DFT results

Calculations on AlSc₂FeO₆ (P31m, #157) with r2SCAN+U yield a magnetisation with spins free to turn of 0.00 T and a net moment per magnetic atom with spins free to turn of 0.00 μB.